Calculated properties

crystal  symmetry  functional  result
PbSrCu2Lu2Se6  Amm2, no. 38  optB86b-vdW  calculated band gap 1.4 eV
C12H13N3O4S  P-1  r2SCAN+rVV10  electron density of states mass 6.9 m_e; effective density of conduction states at 300 K 4.5e+20 per cm³; distance to the next conduction band 0.20 eV; hole mass 17 m_e; hole density of states mass 9.2 m_e; effective density of valence states at 300 K 7e+20 per cm³